DFT results

SevenNet-0 (machine-learned potential) run on CGeSi4 (No. 44) (remark: doubtful: it relaxed to a cell whose proportions differ from the given one's by over 8%) finished: volume of the unit cell (12 atoms) = 197.3 Å³
rev-vdW-DF2 run on NbSTe (No. 160) finished: volume of the unit cell (hexagonal axes) = 208.9 Å³, number of atoms in the cell = 9
HSE06 hybrid DFT run on Mg4PdAl3Cr4S16 (P2/m) finished: volume of the unit cell (Z = 1) = 526.7 Å³
MACE-MPA-0 (machine-learned potential) run on As2In3P (No. 44) finished: volume of the unit cell = 342.3 Å³, number of formula units Z = 2
optB86b-vdW run on TaWSe (tantalum tungsten selenide) (No. 129) finished: volume of the unit cell = 110.3 Å³, number of atoms in the cell = 6
HSE06 hybrid DFT run on K2Pd3Te4 (potassium palladium telluride) (No. 69) finished: volume of the unit cell (Z = 4) = 1119 Å³
r2SCAN meta-GGA run on Ca-Y compound CaY (No. 164) finished: volume of the unit cell (4 atoms) = 149.2 Å³
r2SCAN+U run on Sr13Ni8O16(PO4)8 (C2/m) finished: volume of the unit cell = 1954 Å³, number of atoms in the cell = 154, volume per atom = 12.69 Å³
DFT (PBEsol) run on Co (Cmcm) finished: volume of the unit cell (4 atoms) = 43.98 Å³, volume per atom = 10.99 Å³
DFT-LDA run on BiCaO6Sb (No. 149) finished: volume of the unit cell = 124.6 Å³, number of atoms in the cell = 9
r2SCAN+rVV10 run on Na2IBr (R-3m) finished: volume of the unit cell (hexagonal axes, 12 atoms) = 349.4 Å³
MACE-MPA-0 (machine-learned potential) run on Hf-Ti-Zn compound HfTi3Zn4 (No. 139) finished: volume of the unit cell = 259.7 Å³, number of formula units Z = 2